DFT-r2SCAN predicts that Hf4MoIn3 (P4/mmm, tetragonal) has an E_hull of 58 meV/atom, a cohesive energy of 4.99 eV atom⁻¹, a density of states at the Fermi level of 0.69 per eV per atom, a bare linear specific-heat coefficient γb of 12.96 mJ/(mol K²), a crystal density of 11.48 g/cm³ and a ΔEf with SOC of -0.211 eV atom⁻¹.
DFT-r2SCAN predicts that La8Co4Ag (C2/m) has an E_hull of 102 meV/atom, a cohesive energy of 4.08 eV atom⁻¹, a density of states at the Fermi level of 0.79 per eV per atom, a bare linear specific-heat coefficient γb of 24.2 mJ/(mol K²) and a crystal density of 6.31 g/cm³.
DFT-r2SCAN predicts that Fe4Rh3Pt (Pmma) has an E_hull of 45 meV/atom, a cohesive energy of 5.30 eV atom⁻¹, a density of states at the Fermi level of 0.77 per eV per atom, a bare linear specific-heat coefficient γb of 14.56 mJ/(mol K²), a crystal density of 11.11 g/cm³ and a ΔEf with SOC of -0.212 eV atom⁻¹.
DFT-r2SCAN predicts that YIr2P (I41/amd, tetragonal) has an E_hull of 0.0 meV/atom, a cohesive energy of 6.54 eV atom⁻¹, a density of states at the Fermi level of 0.43 per eV per atom, a bare linear specific-heat coefficient γb of 4.08 mJ/(mol K²), a crystal density of 12.14 g/cm³ and a ΔEf with SOC of -1.079 eV atom⁻¹.
DFT-r2SCAN predicts that CaMgZn (P-62m) has an E_hull of 18 meV/atom, a cohesive energy of 1.96 eV atom⁻¹, a density of states at the Fermi level of 0.70 per eV per atom, a bare linear specific-heat coefficient γb of 4.95 mJ/(mol K²) and a crystal density of 2.94 g/cm³.
DFT-r2SCAN gives Y2Mn12As7 (P-6, hexagonal) an E_hull of 40 meV/atom, a cohesive energy of 3.76 eV atom⁻¹, a density of states at the Fermi level of 0.51 per eV per atom, a bare linear specific-heat coefficient γb of 25.4 mJ/(mol K²) and a crystal density of 6.64 g/cm³.
DFT-r2SCAN predicts that Ru3PtAl4 (Pmmm, orthorhombic) has an E_hull of 23 meV/atom, a cohesive energy of 5.75 eV atom⁻¹, a density of states at the Fermi level of 0.49 per eV per atom, a bare linear specific-heat coefficient γb of 9.28 mJ/(mol K²), a crystal density of 9.37 g/cm³ and a ΔEf with SOC of -0.873 eV atom⁻¹.
DFT-r2SCAN gives CaFeRuGe2 (I-4m2, tetragonal) an E_hull of 19 meV/atom, a cohesive energy of 4.60 eV atom⁻¹, a density of states at the Fermi level of 0.38 per eV per atom, a bare linear specific-heat coefficient γb of 4.45 mJ/(mol K²) and a crystal density of 6.53 g/cm³.
r2SCAN+rVV10 predicts that Tl3AmS3 (P21/m, monoclinic) has an E_hull of 4 meV/atom, a cohesive energy of 3.71 eV atom⁻¹, a density of states at the Fermi level of 0.39 per eV per atom, a bare linear specific-heat coefficient γb of 6.44 mJ/(mol K²), a crystal density of 7.76 g/cm³ and a ΔEf with SOC of -0.969 eV atom⁻¹.
DFT-r2SCAN predicts that Ca2Ni2In (C2/c, monoclinic) has an E_hull of 32 meV/atom, a cohesive energy of 3.45 eV atom⁻¹, a density of states at the Fermi level of 0.53 per eV per atom, a bare linear specific-heat coefficient γb of 6.25 mJ/(mol K²) and a crystal density of 4.98 g/cm³.
DFT-r2SCAN predicts that La2Ir2Sn (Immm, orthorhombic) has an E_hull of 58 meV/atom, a cohesive energy of 5.88 eV atom⁻¹, a density of states at the Fermi level of 0.72 per eV per atom, a bare linear specific-heat coefficient γb of 8.55 mJ/(mol K²), a crystal density of 10.9 g/cm³ and a ΔEf with SOC of -0.796 eV atom⁻¹.
DFT-r2SCAN predicts that Y2Zn2Sn (P4/mbm, tetragonal) has an E_hull of 44 meV/atom, a cohesive energy of 3.48 eV atom⁻¹, a density of states at the Fermi level of 0.31 per eV per atom, a bare linear specific-heat coefficient γb of 3.65 mJ/(mol K²), a crystal density of 6.30 g/cm³ and a ΔEf with SOC of -0.590 eV atom⁻¹.
DFT-r2SCAN gives Ca5Ni17Ge8 (Amm2, orthorhombic) an E_hull of 0.0 meV/atom, a cohesive energy of 4.44 eV atom⁻¹, a density of states at the Fermi level of 0.54 per eV per atom, a bare linear specific-heat coefficient γb of 37.8 mJ/(mol K²) and a crystal density of 6.64 g/cm³.
DFT-r2SCAN predicts that La2Ru5B4 (Fmmm, orthorhombic) has an E_hull of 44 meV/atom, a cohesive energy of 6.32 eV atom⁻¹, a density of states at the Fermi level of 0.61 per eV per atom, a bare linear specific-heat coefficient γb of 15.7 mJ/(mol K²) and a crystal density of 8.68 g/cm³.
r2SCAN+rVV10 gives Ba8AgO2 (C2/c, monoclinic) an E_hull of 27 meV/atom, a cohesive energy of 3.47 eV atom⁻¹, a density of states at the Fermi level of 0.79 per eV per atom, a bare linear specific-heat coefficient γb of 20.6 mJ/(mol K²) and a crystal density of 3.67 g/cm³.
DFT-r2SCAN predicts that Y3Sc3CoIn2 (P-62m, hexagonal) has an E_hull of 32 meV/atom, a cohesive energy of 4.14 eV atom⁻¹, a density of states at the Fermi level of 0.66 per eV per atom, a bare linear specific-heat coefficient γb of 14.13 mJ/(mol K²) and a crystal density of 5.10 g/cm³.
DFT-r2SCAN gives CaHfRh2 (P4/mmm, tetragonal) an E_hull of 0.0 meV/atom, a cohesive energy of 5.61 eV atom⁻¹, a density of states at the Fermi level of 0.36 per eV per atom, a bare linear specific-heat coefficient γb of 3.40 mJ/(mol K²), a crystal density of 9.50 g/cm³ and a ΔEf with SOC of -0.778 eV atom⁻¹.
DFT-r2SCAN predicts that Ca2MgPd3As4 (P-4m2, tetragonal) has an E_hull of 75 meV/atom, a cohesive energy of 3.79 eV atom⁻¹, a density of states at the Fermi level of 0.41 per eV per atom, a bare linear specific-heat coefficient γb of 9.7 mJ/(mol K²) and a crystal density of 6.13 g/cm³.
DFT-r2SCAN predicts that Sm2Al3Ge4 (Cmce, orthorhombic) has an E_hull of 53 meV/atom, a density of states at the Fermi level of 0.23 per eV per atom, a bare linear specific-heat coefficient γb of 4.86 mJ/(mol K²) and a crystal density of 6.29 g/cm³.
DFT-r2SCAN gives La2GaSn (P21/m, monoclinic) an E_hull of 24 meV/atom, a cohesive energy of 4.33 eV atom⁻¹, a density of states at the Fermi level of 0.44 per eV per atom, a bare linear specific-heat coefficient γb of 4.12 mJ/(mol K²), a crystal density of 6.39 g/cm³ and a ΔEf with SOC of -0.841 eV atom⁻¹.
DFT-r2SCAN gives Hf2CuIn (I4/mmm, tetragonal) an E_hull of 61 meV/atom, a cohesive energy of 4.95 eV atom⁻¹, a density of states at the Fermi level of 0.54 per eV per atom, a bare linear specific-heat coefficient γb of 5.04 mJ/(mol K²), a crystal density of 11.76 g/cm³ and a ΔEf with SOC of -0.199 eV atom⁻¹.
DFT-r2SCAN gives ordered LaZn2Ga0.5Al1.5 (P-4m2, tetragonal) an E_hull of 37 meV/atom, a cohesive energy of 3.23 eV atom⁻¹, a density of states at the Fermi level of 0.30 per eV per atom, a bare linear specific-heat coefficient γb of 3.55 mJ/(mol K²) and a crystal density of 5.78 g/cm³.
DFT-r2SCAN gives Ta5W4Al (P4/mmm, tetragonal) an E_hull of 40 meV/atom, a cohesive energy of 7.66 eV atom⁻¹, a density of states at the Fermi level of 0.50 per eV per atom, a bare linear specific-heat coefficient γb of 11.7 mJ/(mol K²), a crystal density of 16.49 g/cm³ and a ΔEf with SOC of -0.132 eV atom⁻¹.
DFT-r2SCAN gives Sc4Cu3Ga (R-3m, rhombohedral) an E_hull of 6 meV/atom, a cohesive energy of 4.21 eV atom⁻¹, a density of states at the Fermi level of 0.68 per eV per atom, a bare linear specific-heat coefficient γb of 12.88 mJ/(mol K²) and a crystal density of 5.25 g/cm³.
DFT-r2SCAN predicts that Ti4Ir2Pt3 (C2/m, monoclinic) has an E_hull of 72 meV/atom, a cohesive energy of 6.48 eV atom⁻¹, a density of states at the Fermi level of 0.62 per eV per atom, a bare linear specific-heat coefficient γb of 13.23 mJ/(mol K²), a crystal density of 14.15 g/cm³ and a ΔEf with SOC of -0.910 eV atom⁻¹.
DFT-r2SCAN predicts that Ca3Cu4Ga2 (C2/m, monoclinic) has an E_hull of 0.0 meV/atom, a cohesive energy of 3.36 eV atom⁻¹, a density of states at the Fermi level of 0.42 per eV per atom, a bare linear specific-heat coefficient γb of 9.00 mJ/(mol K²) and a crystal density of 4.80 g/cm³.
DFT-r2SCAN predicts that Ni12IrGe3 (P4/mmm, tetragonal) has an E_hull of 35 meV/atom, a cohesive energy of 4.81 eV atom⁻¹, a density of states at the Fermi level of 0.81 per eV per atom, a bare linear specific-heat coefficient γb of 30.7 mJ/(mol K²), a crystal density of 10.33 g/cm³ and a ΔEf with SOC of -0.154 eV atom⁻¹.
DFT-r2SCAN predicts that Ca2Mg3Cu2 (C2/m, monoclinic) has an E_hull of 18 meV/atom, a cohesive energy of 2.55 eV atom⁻¹, a density of states at the Fermi level of 0.44 per eV per atom, a bare linear specific-heat coefficient γb of 7.28 mJ/(mol K²) and a crystal density of 2.92 g/cm³.
DFT-r2SCAN predicts that ScPtAl4 (Cmcm, orthorhombic) has an E_hull of 99 meV/atom, a cohesive energy of 4.72 eV atom⁻¹, a density of states at the Fermi level of 0.29 per eV per atom, a bare linear specific-heat coefficient γb of 4.08 mJ/(mol K²), a crystal density of 5.54 g/cm³ and a ΔEf with SOC of -0.708 eV atom⁻¹.
DFT-r2SCAN gives SrNiPtGa2 (P4/nmm) an E_hull of 28 meV/atom, a cohesive energy of 4.25 eV atom⁻¹, a density of states at the Fermi level of 0.50 per eV per atom, a bare linear specific-heat coefficient γb of 5.85 mJ/(mol K²), a crystal density of 8.52 g/cm³ and a ΔEf with SOC of -0.674 eV atom⁻¹.
DFT-r2SCAN gives Ca3Ag2Zn (P4/mmm, tetragonal) an E_hull of 37 meV/atom, a cohesive energy of 2.50 eV atom⁻¹, a density of states at the Fermi level of 0.79 per eV per atom, a bare linear specific-heat coefficient γb of 11.16 mJ/(mol K²) and a crystal density of 4.48 g/cm³.
DFT-r2SCAN gives Y2AuZn3Al4 (P-4m2, tetragonal) an E_hull of 38 meV/atom, a cohesive energy of 3.56 eV atom⁻¹, a density of states at the Fermi level of 0.31 per eV per atom, a bare linear specific-heat coefficient γb of 7.3 mJ/(mol K²), a crystal density of 6.08 g/cm³ and a ΔEf with SOC of -0.524 eV atom⁻¹.